Simulation summary

| Crystal | Space group | System | Functional | Remark | Result |
|---|---|---|---|---|---|
| MgLa4Zn3 | Pmmm | Sr substituting for La (next to 6 La, 2 Mg and 6 Zn), 1 in 16 | PBEsol | - | density of states within about 0.4 eV of the Fermi energy 0.947 states/eV per atom |
| LaCu₂SnSb | Cmme | Pd-for-Cu substitution (5-fold site), 1 in every 12 substituted | r²SCAN | - | density of states within about 0.4 eV of the Fermi energy 0.218 states/eV per atom |
| LiLaSn₂ | Cmcm | - | MGGAC | - | density of states within about 0.4 eV of the Fermi energy 0.254 states/eV per atom |
| YSc₂Pd₃ | P4/mmm | - | r2SCAN-L | - | density of states within about 0.4 eV of the Fermi energy 0.689 states/eV per atom |
| NiTeO | P4/nmm | - | HSE06 | doubtful: it relaxed to a cell whose proportions differ from the given one's by over 8% | density of states within about 0.4 eV of the Fermi energy 0.128 states/eV per atom |
| Zr₄Co₃NiSi₄ | Pm | +1.5% shear deformation between [010] and [001] | OFR2 | - | density of states within about 0.4 eV of the Fermi energy 0.686 states/eV per atom |
| TaMo3Ge7Si | Pm | neutral Mo-on-Ge antisite (next to 4 Ge, 3 Mo and 1 Ta), 24-atom cell | LDA | - | density of states within about 0.4 eV of the Fermi energy 0.296 states/eV per atom |
| Nb₂Mn₃Rh | P6₃/mmc | neutral Mn vacancy, 36-atom simulation cell | PBEsol | - | density of states within about 0.4 eV of the Fermi energy 1.156 states/eV per atom |
| Zr₃Au₂In | P4/mmm | - | LDA | - | density of states within about 0.4 eV of the Fermi energy 0.912 states/eV per atom |
| Cu₄In₃AuSn₄ | I4̄2m | - | PBEsol | doubtful | density of states within about 0.4 eV of the Fermi energy 0.372 states/eV per atom; E_mix (ref. CuInSn and CuAuSn, both P42/mmc) -0.407 meV/atom |
| ScV₄Al₈ | I4/mmm | neutral Al vacancy (12-fold site), 26-atom simulation cell | r2SCAN+rVV10 | - | density of states within about 0.4 eV of the Fermi energy 0.700 states/eV per atom |
| Ta₆W₅Ru | Immm | neutral Ru antisite on the W site (site 3 of 3), 24-atom simulation cell | SOGGA | - | density of states within about 0.4 eV of the Fermi energy 0.509 states/eV per atom |